DFT results

## LiTlC (F-43m)
WC results
conventional cell volume: 168.8 Å³
number of atoms in the cell: 12

## Fe<sub>3</sub>GaO<sub>6</sub> (R3)
MACE-MPA-0 (machine-learned potential) results
conventional cell volume (hexagonal axes, 30 atoms): 318.3 Å³
volume per atom: 10.61 Å³

## Cs3PO3S (P21/m)
r2SCAN results
conventional cell volume (Z = 2): 397.1 Å³

## ThBeB (P-6m2)
r2SCAN results
conventional cell volume (Z = 1): 46.74 Å³

## Mo<sub>4</sub>RhPt<sub>2</sub>Ni (Amm2)
PBEsol results
conventional cell volume: 228.9 Å³
number of atoms in the cell: 16

## MnFe<sub>6</sub>B<sub>2</sub> (Immm)
r2SCAN results
conventional cell volume: 373.7 Å³
number of formula units Z: 4
volume per atom: 10.38 Å³

## metallic silver (Cmcm)
PBEsol results
conventional cell volume: 69.79 Å³
number of atoms in the cell: 4

## AgCuS<sub>4</sub> (P2<sub>1</sub>/c)
PBE results
conventional cell volume (Z = 2): 219.0 Å³

## PtZr<sub>2</sub>S<sub>3</sub>Se<sub>3</sub> (R3)
rev-vdW-DF2 results
conventional cell volume (hexagonal axes): 614.4 Å³
number of atoms in the cell: 27

## SnSTe (P2<sub>1</sub>/m)
r2SCAN+rVV10 results
conventional cell volume: 169.6 Å³
number of formula units Z: 2

## La<sub>2</sub>AgCu (P4/mmm)
HSE06 results
conventional cell volume (Z = 1): 106.6 Å³

## NbZr<sub>2</sub>O<sub>6</sub> (I4/mmm)
PET-OMat-S (machine-learned potential) results
conventional cell volume: 198.4 Å³
number of formula units Z: 2

## IrSbS (Pmn2<sub>1</sub>)
PET-OMAD-S (machine-learned potential) results
conventional cell volume (6 atoms): 113.9 Å³

## carbon dioxide-III (Cmce)
rVV10 results
remark: doubtful: two programs disagree under rVV10
conventional cell volume (Z = 4): 167.8 Å³

## Al3PSb2 (P3m1)
LAK results
conventional cell volume (Z = 2): 326.5 Å³

## VTlH (P-1)
r2SCAN results
conventional cell volume (42 atoms): 651.0 Å³
volume per atom: 15.50 Å³

## Sb<sub>2</sub>BiPTe<sub>2</sub>Se<sub>4</sub> (Cm)
rVV10 results
conventional cell volume (20 atoms): 598.8 Å³

## W<sub>2</sub>MoCrN<sub>4</sub> (P-3m1)
r2SCAN results
remark: doubtful
conventional cell volume: 77.13 Å³
number of formula units Z: 1

## Ta<sub>6</sub>Te (C2/c)
PBEsol results
conventional cell volume (28 atoms): 539.0 Å³

## chalcopyrite copper indium disulfide
r2SCAN+D3(BJ)-ATM results
conventional cell volume (16 atoms): 335.4 Å³

## MgZn<sub>3</sub>S<sub>4</sub> (P3m1)
PBEsol results
conventional cell volume: 160.3 Å³
number of atoms in the cell: 8
volume per atom: 20.03 Å³

## ZnBe<sub>13</sub>S<sub>15</sub> (Cm)
r2SCAN results
conventional cell volume: 861.9 Å³
number of formula units Z: 2
volume per atom: 14.86 Å³

## K2NiH4 (I4/mmm)
HSE06 results
conventional cell volume (14 atoms): 245.2 Å³
volume per atom: 17.51 Å³

## Y<sub>3</sub>Fe<sub>2</sub>In (P4/mmm)
PET-OMat-S (machine-learned potential) results
conventional cell volume: 133.4 Å³
number of formula units Z: 1